Simulation summary

We ran r²SCAN on YRh7 in Fm-3m and found that its interband contribution to ε_2 at 0.5 eV is 225, its interband contribution to ε_2 at 0.75 eV is 104, its interband contribution to ε_2 at 1 eV is 72, its interband contribution to ε_2 at 1.25 eV is 47, its interband contribution to ε_2 at 1.5 eV is 35 and its interband contribution to ε_2 at 2 eV is 22.
We ran r2SCAN+rVV10 on Y5Bi4Te in Immm and found that its interband contribution to ε_2 at 0.5 eV is 1.6, its interband contribution to ε_2 at 0.75 eV is 1.2, its interband contribution to ε_2 at 1 eV is 3.1, its interband contribution to ε_2 at 1.25 eV is 6.6, its interband contribution to ε_2 at 1.5 eV is 7.7 and its interband contribution to ε_2 at 2 eV is 11.
When Rh4Ir5Pt in C2/m is calculated with r²SCAN, the interband contribution to ε_2 at 0.5 eV is 221, the interband contribution to ε_2 at 0.75 eV is 93, the interband contribution to ε_2 at 1 eV is 58, the interband contribution to ε_2 at 1.25 eV is 48, the interband contribution to ε_2 at 1.5 eV is 42 and the interband contribution to ε_2 at 2 eV is 34.
We ran r²SCAN on YTaSn in P4/nmm and found that its interband contribution to ε_2 at 3 eV is 14 and its interband contribution to ε_2 at 5 eV is 7.9.
We ran r²SCAN on Mg3Ag4Zn4 in I4/mmm and found that its interband contribution to ε_2 at 3 eV is 11 and its interband contribution to ε_2 at 5 eV is 2.2.
When ZrTiGe2Sb2 in P4mm is calculated with r²SCAN, the interband contribution to ε_2 at 3 eV is 22 and the interband contribution to ε_2 at 5 eV is 13.
We ran r²SCAN on PdPt2Te4 in C2/m and found that its interband contribution to ε_2 at 0.5 eV is 63, its interband contribution to ε_2 at 0.75 eV is 49, its interband contribution to ε_2 at 1 eV is 42, its interband contribution to ε_2 at 1.25 eV is 41, its interband contribution to ε_2 at 1.5 eV is 31 and its interband contribution to ε_2 at 2 eV is 18.
When Pd4Al3 in R-3 is calculated with r²SCAN, the interband contribution to ε_2 at 0.5 eV is 90, the interband contribution to ε_2 at 0.75 eV is 28, the interband contribution to ε_2 at 1 eV is 14, the interband contribution to ε_2 at 1.25 eV is 8.7, the interband contribution to ε_2 at 1.5 eV is 6.9 and the interband contribution to ε_2 at 2 eV is 6.3.
When MgPdCuSi in F-43m is calculated with r²SCAN, the interband contribution to ε_2 at 3 eV is 14 and the interband contribution to ε_2 at 5 eV is 6.1.
When La2GeTe in Pmmn is calculated with r2SCAN+rVV10, the interband contribution to ε_2 at 3 eV is 8.7 and the interband contribution to ε_2 at 5 eV is 8.6.
When Sc4BiSb2Te in P2/m is calculated with r2SCAN+rVV10, the interband contribution to ε_2 at 0.5 eV is 6.7, the interband contribution to ε_2 at 0.75 eV is 8.2, the interband contribution to ε_2 at 1 eV is 9.6, the interband contribution to ε_2 at 1.25 eV is 11, the interband contribution to ε_2 at 1.5 eV is 11 and the interband contribution to ε_2 at 2 eV is 12.
When Ba4Se3Cl in I4/mmm is calculated with r2SCAN+rVV10, the interband contribution to ε_2 at 3 eV is 0.09 and the interband contribution to ε_2 at 5 eV is 3.1.
When Ba2SbS3 in Immm is calculated with r2SCAN+rVV10, the interband contribution to ε_2 at 0.5 eV is 5.4, the interband contribution to ε_2 at 0.75 eV is 1.4, the interband contribution to ε_2 at 1 eV is 1.1, the interband contribution to ε_2 at 1.25 eV is 11, the interband contribution to ε_2 at 1.5 eV is 6.5 and the interband contribution to ε_2 at 2 eV is 2.7.
When CuAgAuZn3 in P21/m is calculated with r²SCAN, the interband contribution to ε_2 at 3 eV is 8.1 and the interband contribution to ε_2 at 5 eV is 3.9.
We ran r²SCAN on Sr4Pd2Ag3 in C2/m and found that its interband contribution to ε_2 at 0.5 eV is 59, its interband contribution to ε_2 at 0.75 eV is 48, its interband contribution to ε_2 at 1 eV is 30, its interband contribution to ε_2 at 1.25 eV is 19, its interband contribution to ε_2 at 1.5 eV is 14 and its interband contribution to ε_2 at 2 eV is 7.9.
When ZrTi2In in P4/mmm is calculated with r²SCAN, the interband contribution to ε_2 at 3 eV is 14 and the interband contribution to ε_2 at 5 eV is 7.2.
When Ca3Pd2P3 in Cmcm is calculated with r²SCAN, the interband contribution to ε_2 at 3 eV is 12 and the interband contribution to ε_2 at 5 eV is 6.6.
When Sr2MgZn2 in C2/c is calculated with r²SCAN, the interband contribution to ε_2 at 0.5 eV is 104, the interband contribution to ε_2 at 0.75 eV is 65, the interband contribution to ε_2 at 1 eV is 38, the interband contribution to ε_2 at 1.25 eV is 26, the interband contribution to ε_2 at 1.5 eV is 17 and the interband contribution to ε_2 at 2 eV is 7.7.
We ran r²SCAN on TaRu3Ga2 in P4/mmm and found that its interband contribution to ε_2 at 3 eV is 23 and its interband contribution to ε_2 at 5 eV is 13.
When BaRhAl9 in P63/mmc is calculated with r²SCAN, the interband contribution to ε_2 at 3 eV is 18 and the interband contribution to ε_2 at 5 eV is 5.2.
When Mg6Ga5Sn in Immm is calculated with r²SCAN, the interband contribution to ε_2 at 3 eV is 14 and the interband contribution to ε_2 at 5 eV is 2.1.
When Ti3TaN2 in Cmcm is calculated with r²SCAN, the interband contribution to ε_2 at 3 eV is 14 and the interband contribution to ε_2 at 5 eV is 8.0.
We ran r²SCAN on TaCoIr in P63/mmc and found that its interband contribution to ε_2 at 0.5 eV is 31, its interband contribution to ε_2 at 0.75 eV is 24, its interband contribution to ε_2 at 1 eV is 25, its interband contribution to ε_2 at 1.25 eV is 31, its interband contribution to ε_2 at 1.5 eV is 24 and its interband contribution to ε_2 at 2 eV is 32.
We ran r²SCAN on Ag2ZnGa2 in Cmc21 and found that its interband contribution to ε_2 at 0.5 eV is 105, its interband contribution to ε_2 at 0.75 eV is 76, its interband contribution to ε_2 at 1 eV is 56, its interband contribution to ε_2 at 1.25 eV is 44, its interband contribution to ε_2 at 1.5 eV is 34 and its interband contribution to ε_2 at 2 eV is 23.
We ran r²SCAN on CuAg2In2 in C2/c and found that its interband contribution to ε_2 at 0.5 eV is 92, its interband contribution to ε_2 at 0.75 eV is 74, its interband contribution to ε_2 at 1 eV is 67, its interband contribution to ε_2 at 1.25 eV is 56, its interband contribution to ε_2 at 1.5 eV is 46 and its interband contribution to ε_2 at 2 eV is 22.
We ran r2SCAN+rVV10 on Ba2ZnBi6 in C2/m and found that its interband contribution to ε_2 at 0.5 eV is 76, its interband contribution to ε_2 at 0.75 eV is 60, its interband contribution to ε_2 at 1 eV is 46, its interband contribution to ε_2 at 1.25 eV is 35, its interband contribution to ε_2 at 1.5 eV is 28 and its interband contribution to ε_2 at 2 eV is 20.
When Ru2MnAl in P4/mmm is calculated with r²SCAN, the interband contribution to ε_2 at 3 eV is 20 and the interband contribution to ε_2 at 5 eV is 8.6.
We ran r2SCAN+rVV10 on BaMgSb2 in I4/mmm and found that its interband contribution to ε_2 at 0.5 eV is 6.1, its interband contribution to ε_2 at 0.75 eV is 9.7, its interband contribution to ε_2 at 1 eV is 3.8, its interband contribution to ε_2 at 1.25 eV is 2.5, its interband contribution to ε_2 at 1.5 eV is 2.1 and its interband contribution to ε_2 at 2 eV is 2.7.
When NbPd2Se3 in P21/m is calculated with r2SCAN+rVV10, the interband contribution to ε_2 at 0.5 eV is 25, the interband contribution to ε_2 at 0.75 eV is 13, the interband contribution to ε_2 at 1 eV is 8.8, the interband contribution to ε_2 at 1.25 eV is 9.7, the interband contribution to ε_2 at 1.5 eV is 11 and the interband contribution to ε_2 at 2 eV is 11.
We ran r²SCAN on Nb2MoIn in P4/mmm and found that its interband contribution to ε_2 at 0.5 eV is 30, its interband contribution to ε_2 at 0.75 eV is 36, its interband contribution to ε_2 at 1 eV is 36, its interband contribution to ε_2 at 1.25 eV is 33, its interband contribution to ε_2 at 1.5 eV is 31 and its interband contribution to ε_2 at 2 eV is 28.
We ran r²SCAN on Pd3AgTe in P21/m and found that its interband contribution to ε_2 at 0.5 eV is 36, its interband contribution to ε_2 at 0.75 eV is 34, its interband contribution to ε_2 at 1 eV is 33, its interband contribution to ε_2 at 1.25 eV is 31, its interband contribution to ε_2 at 1.5 eV is 26 and its interband contribution to ε_2 at 2 eV is 20.
We ran r²SCAN on Hf2PdH2 in I4/mmm and found that its interband contribution to ε_2 at 3 eV is 7.9 and its interband contribution to ε_2 at 5 eV is 9.4.